Calculated properties

| Compound | Space group | Functional | Result |
|---|---|---|---|
| alpha-plumbous oxide | P4/nmm, no. 129 | rev-vdW-DF2 | unit cell volume 81.94 Å³; number of formula units Z 2 |
| Sr4Cl3FAt4 | I-42m | r²SCAN+D3(BJ) | unit-cell volume 757.7 Å³; number of atoms in the cell 24; volume per atom 31.57 Å³ |
| Ga3AlN4 | Pm | r²SCAN+rVV10 | volume of the unit cell (8 atoms) 88.56 Å³; volume per atom 11.07 Å³ |
| Cs2NaGaF6 | Fm-3m, no. 225 | HSE06 hybrid DFT | volume of the unit cell (40 atoms) 671.6 Å³ |
| LaAl | P63/mmc | r2SCAN meta-GGA | volume of the conventional unit cell (Z = 4) 213.0 Å³ |
| K2SnHfTe4 | P2/m, no. 10 | SevenNet-l3i5 (machine-learned potential) | cell volume 281.8 Å³; number of atoms in the cell 8 |
| potassium metatitanate | Cc, no. 9 | r2SCAN meta-GGA | cell volume 429.1 Å³; number of formula units Z 4 |
| TiMo2C2 | R-3m, no. 166 | r2SCAN meta-GGA | volume of the unit cell (hexagonal axes) 171.9 Å³; number of formula units Z 3; volume per atom 11.46 Å³ |
| scheelite-type silver pertechnetate | I41/a, no. 88 | r2SCAN meta-GGA | conventional cell volume 324.7 Å³; number of atoms in the cell 24 |
| Fe2TcO5 | P-3c1, no. 165 | HSE06 hybrid DFT | unit cell volume (Z = 6) 492.5 Å³ |
| Ni2CrO2(BO3) | Pbam | r²SCAN+U | unit cell volume 334.1 Å³; number of atoms in the cell 36 |
| Zn3SnTe4 | I-42m | DFT-LDA | conventional cell volume (Z = 2) 494.5 Å³; volume per atom 30.91 Å³ |
| HfSi3O8 | C2 | PET-OMAD-S (machine-learned potential) | cell volume 432.5 Å³; number of formula units Z 2 |
| Sc2O | P63mc, no. 186 | GGA-PBEsol | unit cell volume 90.97 Å³; number of formula units Z 2; volume per atom 15.16 Å³ |
| LuAlSn | P-6m2, no. 187 | HSE06 hybrid DFT | unit cell volume (3 atoms) 67.00 Å³; volume per atom 22.33 Å³ |
| LaPtPdIn | R3m, no. 160 | r²SCAN+SOC | unit-cell volume (hexagonal axes) 267.9 Å³; number of atoms in the cell 12; volume per atom 22.33 Å³ |
| HfWN2 | P-6m2, no. 187 | GGA-PBEsol | volume of the unit cell (Z = 1) 49.46 Å³ |
| CuAu-ordered AlInAs2 | P-4m2 | LAK | unit cell volume (4 atoms) 106.0 Å³ |
| ZnSc3GaAl2O10 | Cm, no. 8 | r2SCAN meta-GGA | unit cell volume (Z = 6) 1090 Å³ |
| ScRhCuSi2 | F222 | r2SCAN meta-GGA | volume of the conventional unit cell (20 atoms) 298.8 Å³ |
| CoRhAg2Te8 | C2/m | r²SCAN+rVV10 | unit cell volume 615.4 Å³; number of atoms in the cell 24 |
| TiNbO4 | I-4m2, no. 119 | HSE06 hybrid DFT | volume of the unit cell (Z = 2) 149.3 Å³ |
| Mg2NbN3 | C2/m | HSEsol | cell volume (Z = 4) 243.8 Å³ |
| HfZrH4 | P4/mmm | GGA-PBEsol | volume of the conventional unit cell (6 atoms) 52.09 Å³ |